DFT results

Compound	Space group	Method	Remark	Total spin moment [μB per formula unit]
Co3 Ir1 Mo12	Fm-3, #202	DFT (r2SCAN)	another spin order may be lower	6.89
CsTeSe3	P21/c	r2SCAN+rVV10	-	0.00
In1 Pd2 Te4	C2/m, #12	r2SCAN+rVV10	-	0.00
MnRh2Si	Fm-3m	TPSS	-	4.77
Cu1 Mn1 Ni2	I4/mmm, #139	HSEsol	other calculations of this phase find no net moment	4.90
ThNi4Be5Si4	I4/mcm	DFT (r2SCAN)	-	0.00
B2 Mn2 Sc1	I4/mmm, #139	DFT (r2SCAN)	-	0.00
Cr1 Nb1 Pb1	P-62m, #189	PW91	another spin order may be lower	2.14
Fe2 Mn2 N1	Cmmm, #65	DFT-PBEsol	doubtful; another spin order may be lower	5.66
Sc2Mn3Rh	P63/mmc	DFT (r2SCAN)	-	2.47
Na4CoGa3O8	R-3m	r2SCAN+rVV10	-	0.00
Co1 Fe2 Ni4 Pd1	C2/m, #12	DFT-PBE	another spin order may be lower	10.32
La1 O9 V3	P21/m, #11	PBE+U	-	0.00
TiReFeIr	P4mm	DFT-PBE	doubtful; another spin order may be lower	1.63
Mn1 O8 Sn2 Ti1	Immm, #71	rVV10+U	another spin order may be lower	3.0
Hg2 O5 Si2	P1, #1	hybrid DFT (HSE06)	-	0.00
Co4 Cu3 Pd1	P-6m2, #187	DFT-PBEsol	another spin order may be lower	7.05
Li2 N5 Ti2 V1	C2, #5	DFT (r2SCAN)	-	0.00
TiInAl2N4	Pm	DFT-PBEsol	another spin order may be lower	0.80
Ge3 La1 V1	P63/mmc, #194	DFT-PBEsol	-	0.00
Pt3 Sr7	P63mc, #186	DFT (r2SCAN)	-	0.00
Hf3 N2 Sn2	P-3m1, #164	DFT (r2SCAN)	-	0.33
Co1 Sb3 Sc5	P63/mcm, #193	DFT (LDA)	-	0.00
Ni1 P1 Rh1	P-62m, #189	DFT (r2SCAN)	-	0.00